Computed values

Task: estimate the r2SCAN meta-GGA result for Ni2ScLa (R-3m).
Answer: absorptive part of the interband relative permittivity at 0.5 eV 50, absorptive part of the interband relative permittivity at 0.75 eV 35, absorptive part of the interband relative permittivity at 1 eV 30, absorptive part of the interband relative permittivity at 1.25 eV 26, absorptive part of the interband relative permittivity at 1.5 eV 25 and absorptive part of the interband relative permittivity at 2 eV 23

Q: What does r2SCAN meta-GGA give for Ga3Pt4Ca2As (P-4m2)?
A: The absorptive part of the interband relative permittivity at 3 eV is 6.9 and the absorptive part of the interband relative permittivity at 5 eV is 6.3.